crystal & symmetry & system & functional & cleaving energy [J m⁻²] \\
\hline
magnesium telluride & R$\bar{3}$m & atomically thin sheet, 4 layers & r²SCAN+D3(BJ) & 0.22 \\
vanadium(III) chloride & R$\bar{3}$ & atomically thin sheet, 1 layer & rev-vdW-DF2 & 0.23 \\
ZrP$_2$O$_6$F$_2$ & P$\bar{3}$m1 & atomically thin sheet, 1 layer & HSE06+D3 & 0.20 \\
ScGeBiTe$_4$ & R3m & atomically thin sheet, 1 layer & LDA & 0.35 \\
AlGaS$_3$ & Cmc2$_1$ & atomically thin sheet, 1 layer & r²SCAN+D3(BJ) & 0.31 \\
BiNO4 & Aem2 & sheet, 2 layers & r²SCAN+D3(BJ) & 0.27 \\
NbS$_2$H & R3m & atomically thin sheet, 3 layers & LDA & 0.30 \\
BiCu & Pmma & atomically thin sheet, 2 layers & rVV10 & 0.53 \\